DFT results

Task: estimate the PBE result for tetragonal AlRbF<sub>4</sub> (space group I4<sub>1</sub>/a).
Answer: net magnetic moment 0.00 μB/atom